r2SCAN+SOC predicts that Mg4RhAg [P4/mmm] has a volume of the conventional unit cell of 107.3 Å³ and a number of atoms in the cell of 6. PET-OMat-S (machine-learned potential) gives ThCdNAs [R-3m] a unit cell volume (hexagonal axes, Z = 6) of 509.6 Å³. LAK gives Ba2LaPt3Sn3 [R32] a unit cell volume (hexagonal axes) of 793.3 Å³, a number of atoms in the cell of 27 and a volume per atom of 29.38 Å³. r2SCAN gives CoSbS [P213] a cell volume of 198.4 Å³, a number of atoms in the cell of 12 and a volume per atom of 16.53 Å³. r2SCAN predicts that Cr47SnC48 [P-62m] has a unit cell volume of 794.9 Å³, a number of atoms in the cell of 96 and a volume per atom of 8.280 Å³. r2SCAN gives Eu4H9 [I4/mmm] a unit-cell volume of 340.3 Å³ and a number of formula units Z of 2. r2SCAN+D3(BJ)-ATM predicts that Fr2K2OCl2 [I4/mmm] has a volume of the conventional unit cell of 468.3 Å³, a number of formula units Z of 2 and a volume per atom of 33.45 Å³. HSE06 predicts that Ga2GeTe [I-42d] has a unit cell volume (Z = 4) of 428.3 Å³. LDA gives TaNbP2 [Imm2] a cell volume V of 122.0 Å³ and a number of formula units Z of 2. HSE06 predicts that CaSn2S3 [I4/mmm] has a unit-cell volume (12 atoms) of 291.2 Å³. PET-MAD-S 1.6 (machine-learned potential) predicts that LiRhSe2 [P-3m1] has a volume of the conventional unit cell (Z = 1) of 71.38 Å³. MACE-MPA-0 (machine-learned potential) predicts that Ni5In3 [Cmmm] has a cell volume (Z = 2) of 230.3 Å³. PBEsol gives ZrTiWSi6 [P2] a unit cell volume (Z = 1) of 129.3 Å³ and a volume per atom of 14.37 Å³. r2SCAN+rVV10 predicts that Ag2BeSiSe4 [I-4] has a volume of the conventional unit cell of 352.0 Å³ and a number of formula units Z of 2. r2SCAN+U predicts that CoF3 [I4/m] has a unit-cell volume (16 atoms) of 212.2 Å³ and a volume per atom of 13.26 Å³. PET-OMat-S (machine-learned potential) gives InGa6P3NSb3 [Cm] a conventional cell volume (Z = 2) of 654.4 Å³. r2SCAN predicts that HfNb3 [Immm] has a unit cell volume (Z = 2) of 151.7 Å³. r2SCAN predicts that Pb7Mn2Si6O21 [P-1] has a volume of the unit cell (Z = 2) of 1061 Å³. LAK predicts that Ti2InSb3 [P-4m2] has a cell volume V of 136.7 Å³ and a number of atoms in the cell of 6. r2SCAN gives LaAgAs2 [P4/nmm] a cell volume (Z = 2) of 181.5 Å³. r2SCAN gives W8Os2C7 [R-3m] a volume of the conventional unit cell (hexagonal axes) of 570.7 Å³ and a number of atoms in the cell of 51. PBEsol predicts that SnCu3O4 [Pc] has a unit cell volume (16 atoms) of 193.9 Å³. r2SCAN+U gives Mn2V3O8 [R-3] a unit cell volume (hexagonal axes, 39 atoms) of 446.2 Å³ and a volume per atom of 11.44 Å³. MACE-MPA-0+D3(BJ) (machine-learned potential) gives Sc3InO4Cl2Br2 [Fmm2] a conventional cell volume (48 atoms) of 941.2 Å³ and a volume per atom of 19.61 Å³.